Computed values

SnSi3 [R3m] / DFT-PBEsol / volume of the conventional unit cell (hexagonal axes) 279.9 Å³ / number of formula units Z 3
ordered ScZr0.25Ti0.75In [C2/m] / PET-OMat-S (machine-learned potential) / volume of the conventional unit cell (24 atoms) 516.1 Å³ / volume per atom 21.50 Å³